DFT results

Task: estimate the GGA-PBE result for VAu4Zn9 (C2/m).
Answer: unit cell volume 456.1 Å³ and number of formula units Z 2

Task: estimate the rVV10 result for AsSbS$_{3}$ (C2/m).
Answer: unit cell volume 484.9 Å³ and number of atoms in the cell 20

Q: What does r²SCAN give for BAlN$_{2}$ (P3m1)?
A: The unit cell volume (Z = 2) is 65.45 Å³.

Task: estimate the GGA-PBEsol result for ZnPtF6 (R-3).
Answer: unit cell volume (hexagonal axes, Z = 3) 295.9 Å³

Task: estimate the r²SCAN result for Al$_{4}$PdRh$_{5}$ (P4/mmm).
Answer: unit cell volume 135.0 Å³, number of formula units Z 1 and volume per atom 13.50 Å³

Q: What does HSEsol give for ZnAuNd$_{2}$Si$_{2}$ (P$\bar{6}$m2)?
A: The unit cell volume (Z = 1) is 133.3 Å³.

Task: estimate the PBE+D3 result for HgMgS$_{2}$ (P$\bar{4}$m2).
Answer: unit cell volume 97.15 Å³ and number of formula units Z 1

Q: What does GGA-PBE give for ScLi$_{3}$Cl$_{6}$ (C2/m)?
A: The unit cell volume is 433.8 Å³, the number of formula units Z is 2 and the volume per atom is 21.69 Å³.

Q: What does r2SCAN+rVV10 give for K$_{2}$S$_{2}$ (P$\bar{6}$2m)?
A: The unit cell volume is 357.4 Å³ and the number of atoms in the cell is 12.

Task: estimate the GGA-PBE result for GaAuGeTe$_{4}$ (C2).
Answer: unit cell volume 445.8 Å³, number of formula units Z 2 and volume per atom 31.85 Å³

Task: estimate the GGA-PBEsol result for Ir3Zn (P4/mmm).
Answer: unit cell volume 55.51 Å³, number of atoms in the cell 4 and volume per atom 13.88 Å³

Task: estimate the HSE result for SnCd$_{3}$O (Pm$\bar{3}$m).
Answer: unit cell volume (5 atoms) 102.0 Å³

Task: estimate the r²SCAN result for Na2LiBr3 (P-3m1).
Answer: unit cell volume (6 atoms) 146.3 Å³

Q: What does r²SCAN give for B2 RhHf?
A: The unit cell volume is 34.30 Å³ and the number of atoms in the cell is 2.

Q: What does optB88-vdW give for Sn$_{3}$HfSe$_{8}$ (P$\bar{3}$m1)?
A: The unit cell volume is 324.6 Å³, the number of atoms in the cell is 12 and the volume per atom is 27.05 Å³.

Q: What does GGA-PBE give for PtSr$_{2}$ (Pa$\bar{3}$)?
A: The unit cell volume (12 atoms) is 424.6 Å³.